Computed values

HSE06 gives CsPbPuI6 [P312] a calculated direct gap E_g^dir of 2.85 eV. HSE06 predicts that Ba2GeS4 [Ama2] has a calculated direct gap E_g^dir of 3.89 eV and a calculated SOC-corrected band gap of 3.66 eV. HSE06 gives Gd2TeO6 [P2_12_12_1] a calculated direct gap E_g^dir of 5.15 eV and a calculated SOC-corrected band gap of 5.10 eV. HSE06 predicts that C10H20CuN2O4 [P1] has a calculated direct gap E_g^dir of 4.78 eV.